[PBE] Pt2B [P63/mmc]: cell volume per atom = 13.0 Å3/atom